Calculated properties

Task: estimate the PET-MAD-S 1.6+D3(BJ) (machine-learned potential) result for Bi2As3P3S12 [Pm] (remark: doubtful: the cell and its end members may not have kept one structure).
Answer: energy relative to the composition-weighted average of BiAs3S6 and BiP3S6 in their P21/m forms 4.539 meV/atom